{"compound": "tetragonal Y2Mg2Ru", "space_group": "I4/mmm", "method": "r²SCAN", "unit cell volume (10 atoms) [Å³]": 238.5}